First-principles data

intermetallic Rh3Cu2In (P4/mmm, no. 123), using the Rh3Zn2In cell parameters
functional: GGA-PBEsol
resistivity times mean free path, ρλ (mean over directions): 9.342 10⁻¹⁶ Ω m²
resistivity times mean free path, ρλ (in the basal plane): 8.767 10⁻¹⁶ Ω m²
resistivity times mean free path, ρλ (along c): 10.75 10⁻¹⁶ Ω m²